{"compound": "V2O(PO4)", "space_group": "#141", "method": "HSE06", "calculated gap of one spin [eV]": 5.11}
{"compound": "Ce2HfVN5", "space_group": "#36", "method": "HSE06", "calculated gap of one spin [eV]": 1.29}
{"compound": "Ni3FeS4", "space_group": "#215", "method": "HSE06", "calculated gap of one spin [eV]": 1.76}
{"compound": "Np2O2Cl5", "space_group": "#65", "method": "HSE06", "calculated gap of one spin [eV]": 3.77}
{"compound": "Ni2InO4", "space_group": "#227", "method": "HSE06", "calculated gap of one spin [eV]": 3.83}
{"compound": "Mn5PdS8", "space_group": "#216", "method": "HSE06", "calculated gap of one spin [eV]": 1.77}
{"compound": "Ag2Mn3S6", "space_group": "C2/m", "method": "HSE06", "calculated gap of one spin [eV]": 2.31}
{"compound": "Ba2ScInO6", "space_group": "#225", "method": "HSE06", "calculated gap of one spin [eV]": 6.82}
{"compound": "Ce6NbO12", "space_group": "#148", "method": "HSE06", "calculated gap of one spin [eV]": 5.16}